{"compound": "monoclinic Mg2Ge2P3N", "space_group": "#5", "method": "r2SCAN meta-GGA", "mean distance from P to its 4 nearest neighbours [Å]": 2.431, "mean distance from N to its 4 nearest neighbours [Å]": 2.017}